When interstitial H in MgSiAsP in Cc is calculated with r²SCAN with HSE06 band edges, the transition level ε(1+/1−) measured from the VBM is 1.26 eV and the transition level ε(1+/1−) measured down from the CBM is 0.60 eV.

We ran r²SCAN with HSE06 band edges on the In(Cd) defect in BeCdSi2P4 in No. 82 and found that its transition level ε(1+/0) measured from the VBM is 2.02 eV and its transition level ε(1+/0) measured down from the CBM is 0.04 eV.

When the Li(Cd) defect in Cd4Te3Se in No. 25 (1b site (0, 0.5, 0.04)) is calculated with DD-RSH-CAM (remark: further charges may be stable), the transition level ε(0/1−) measured from the VBM is 0.19 eV and the transition level ε(0/1−) measured down from the CBM is 1.59 eV.

When the Si(Al) defect in chalcopyrite copper aluminum diselenide is calculated with r²SCAN with HSE06 band edges (remark: further charges may be stable), the transition level ε(1+/1−) measured from the VBM is 1.77 eV and the transition level ε(1+/1−) measured down from the CBM is 0.51 eV.

When N(O)–Ga(In) in cubic indium oxide is calculated with HSE06, the transition level ε(0/1−) measured from the VBM is 2.05 eV and the transition level ε(0/1−) measured down from the CBM is 0.55 eV.

We ran r²SCAN with HSE06 band edges on the Al(Ta) defect in aluminum tantalate (AlTaO4) in No. 109 (remark: further charges may be stable) and found that its transition level ε(1−/2−) measured from the VBM is 1.72 eV and its transition level ε(1−/2−) measured down from the CBM is 2.56 eV.

We ran DD-RSH-CAM on the F(Se) defect in Cd4SeS3 in No. 31 (remark: further charges may be stable) and found that its transition level ε(1+/1−) measured from the VBM is 2.53 eV and its transition level ε(1+/1−) measured down from the CBM is 0.08 eV.

When the H(i) defect in SrZn2(AsO4)2 in No. 14 is calculated with HSE06, the transition level ε(1+/1−) measured from the VBM is 3.65 eV and the transition level ε(1+/1−) measured down from the CBM is 1.42 eV.

When Se vacancy in TlPt2Se3 in P-3m1 is calculated with r²SCAN with HSE06 band edges (remark: further charges may be stable), the transition level ε(0/1−) measured from the VBM is 0.71 eV and the transition level ε(0/1−) measured down from the CBM is 0.28 eV.

We ran r²SCAN with HSE06 band edges on the V(La) defect in SrLaInO4 in No. 29 and found that its transition level ε(3+/1+) measured from the VBM is 0.10 eV, its transition level ε(3+/1+) measured down from the CBM is 4.21 eV, its transition level ε(1+/0) measured from the VBM is 0.84 eV, its transition level ε(1+/0) measured down from the CBM is 3.47 eV, its transition level ε(2−/3−) measured from the VBM is 1.31 eV and its transition level ε(2−/3−) measured down from the CBM is 3.00 eV.

When H(i)–Sn(Ga) in IGZO (InGaZnO4) in No. 10 (long-range-ordered alloy) is calculated with HSE06, the transition level ε(2+/0) measured from the VBM is 2.85 eV and the transition level ε(2+/0) measured down from the CBM is 0.13 eV.

When Ce on Pb's site in Pb2ZrTiO6 in R3m (site 3a at 0 0 0.5) is calculated with r²SCAN with HSE06 band edges (remark: further charges may be stable), the transition level ε(2+/1+) measured from the VBM is 1.62 eV and the transition level ε(2+/1+) measured down from the CBM is 2.26 eV.

We ran r2SCAN on B on Si's site next to a vacancy of Si in 4H-SiC in P63mc (remark: B_Si–v_Si(+1) can rearrange into a lower defect; B_Si–v_Si(0) can rearrange into a lower defect; B_Si–v_Si can rearrange into a lower defect; at or just beyond a band edge in HSE06) and found that its transition level ε(1+/0) measured from the VBM is -0.28 eV.

When the V(Sb) defect in BiSnSbO6 in No. 163 is calculated with HSE06, the transition level ε(3−/5−) measured from the VBM is 1.52 eV and the transition level ε(3−/5−) measured down from the CBM is 1.92 eV.

When the V(O) defect in lead zirconate (PbZrO3) in No. 38 (crystallographic site 4e, x/a = 0.5, y/b = 0.23, z/c = 0.15) is calculated with DD-RSH-CAM (remark: further charges may be stable; By its imaginary polar vibration the perfect crystal would distort at 0 K, and these numbers are for the undistorted form), the transition level ε(2+/0) measured from the VBM is 3.31 eV, the transition level ε(2+/0) measured down from the CBM is 0.88 eV, the transition level ε(0/2−) measured from the VBM is 3.85 eV and the transition level ε(0/2−) measured down from the CBM is 0.34 eV.

When Cl on O's site in BaZr4(PO4)6 in R-3 (site 18f at 0.07 0.22 0.7) is calculated with r²SCAN with HSE06 band edges, the transition level ε(1+/1−) measured from the VBM is 4.17 eV and the transition level ε(1+/1−) measured down from the CBM is 2.26 eV.